Task: estimate the PBE0 result for SrAuO$_{2}$ (space group C2/m).
Answer: net magnetic moment 0.00 μB/formula unit

Q: What does r²SCAN+U+rVV10 give for VF$_{3}$·3H$_{2}$O (space group R3m)?
A: The magnetic moment is 0.00 μB/formula unit.

Task: estimate the DFT-r2SCAN result for Cu$_{2}$As$_{2}$TeSe (space group Pmn2$_{1}$).
Answer: magnetic moment 0.00 μB/formula unit

Task: estimate the rev-vdW-DF2 result for Y$_{2}$CBr$_{2}$ (space group R$\bar{3}$m).
Answer: total magnetic moment per formula unit 0.00 μB